Simulation summary

## Ag2CuNi (Cmmm), 1 + 1 superlattice
DFT (PBEsol) results
mean distance from Ni to its 11 nearest neighbours: 2.642 Å